MnCr2S4 (C2/m)
functional: r2SCAN meta-GGA
Mn-projected mean phonon frequency: 140 cm^-1
Cr-projected mean phonon frequency: 227 cm^-1
S-projected mean phonon frequency: 264 cm^-1

Li6Nb2O7 (P-1, No. 2)
functional: r2SCAN + SOC
remark: The undoped crystal's own electrons and holes change the coefficient by 10 μV/K or more up to 10¹⁹ per cm³ at 600 K and up to 10²⁰ at 900 K, and the second set's often at heavier doping and lower temperature too. Those values hang on the gap, and on giving electrons and holes the same relaxation time. r2SCAN usually makes a gap too narrow. HSE06 gives these bands a gap of 1.28 eV
undoped Seebeck coefficient along the third-best conducting direction at 300 K: -510 uV/K
undoped Seebeck coefficient along the third-best conducting direction at 600 K: -290 uV/K
undoped Seebeck coefficient along the third-best conducting direction at 900 K: -203 uV/K